Calculated properties

EuCuTeF (P4/nmm) | r²SCAN | net spin moment: 1.8 μB per atom
amorphous Ga₂₂.₂Sn₁₄.₈O₆₃ | r²SCAN (remark: a learned potential made the glass) | ε(0): 13.663
GaAlSbAs (R3m) | r2SCAN + spin-orbit coupling (remark: The undoped crystal's own electrons and holes change the coefficient by 10 μV/K or more up to 10¹⁹ per cm³ at 300 K, up to 10¹⁹ at 600 K and up to 10²⁰ at 900 K, and the second set's often at heavier doping and lower temperature too. Those values, of which some even have their sign reversed, hang on the gap, and on giving electrons and holes the same relaxation time. r2SCAN usually makes a gap too narrow. HSE06 gives these bands a gap of 0.04 eV) | intrinsic carrier concentration ni at T = 300 K: 2.9e+18 cm^-3 | intrinsic carrier concentration ni at T = 600 K: 9.1e+18 cm^-3 | intrinsic carrier concentration ni at T = 900 K: 1.8e+19 cm^-3
ZrIn₂, (001)-oriented film, t ≈ 14 Å, outermost In atoms replaced with Sn | LDA (VWN) | mean density of states in a window of roughly ±0.2 eV centred on EF: 0.501 states/eV per atom
Ti₃Ni₄P₄ (Pm) | r²SCAN | closest Ni–P contact distance: 2.22 Å | closest Ti–P contact distance: 2.41 Å
ScGaGe (Cmcm) | GGA-PBEsol (remark: without LO-TO splitting) | highest optical phonon frequency at Γ: 251 cm-1
Li2CuSbS4 (I-42m) | r²SCAN | me*: 0.51 m_e
Mg₂HgZn₃Te₆ (P3m1) | MACE-MPA-0 (machine-learned potential) | isotropic shear modulus μ (Hill approximation): 15.86 GPa | Hill Young's modulus EH: 41.94 GPa | elastic stiffness constant C11: 61.95 GPa | elastic stiffness constant C12: 31.43 GPa | elastic stiffness constant C13: 23.69 GPa | elastic stiffness constant C33: 72.40 GPa